Crystal & Symmetry & System & Functional & Remark & Result \\
\hline
C₃H₄CuN₃S & P2₁/c & - & r²SCAN+rVV10 & - & gap slope with pressure -9.4 meV/GPa; computed gap slope with log volume 0.22 eV; computed least direct gap slope with log volume 0.30 eV; hydrostatic bulk modulus 23.5 GPa \\
Ag3(PF6)Cl2 & C2/m & - & DFT-r2SCAN & - & computed band gap 2.55 eV \\
Zn₂MgSc₃ & P4/mmm & - & DFT-r2SCAN & - & energy above hull 6 meV/atom; cohesive energy 3.07 eV/atom; density 4.00 g/cm³ \\
Sn₃IrNb₁₂ & Pmmm & - & DFT-r2SCAN & - & width of hyperbolic range 0.00 eV; mean interband ε2 from 800 to 2500 nm 59 \\
Y2ScTe2 & P4/mbm & - & r²SCAN+rVV10 & - & nearest neighbours (Y–Te) 3.02 Å; nearest neighbours (Sc–Te) 3.07 Å \\
G-phase Al₁₂Mn & - & dilute Sn dopant & DFT-r2SCAN & it replaces Al & heat of solution at saturation 0.78 eV; change of volume 9.8 Å³ per solute atom \\
Sr3Cu2O4Br2 & I4/mmm & - & r²SCAN+rVV10 & - & electron density of states mass 2.8 m_e; effective density of conduction states at 300 K 1.2e+20 per cm³; distance to the next conduction band of its spin 0.00 eV; hole mass 0.52 m_e; hole density of states mass 2.8 m_e; effective density of valence states at 300 K 1.2e+20 per cm³ \\
Sr4Bi6O19 & I23 & - & DFT-r2SCAN & - & energy above hull 66 meV/atom; cohesive energy 4.17 eV/atom; density 6.91 g/cm³; formation energy with spin-orbit coupling -1.490 eV/atom \\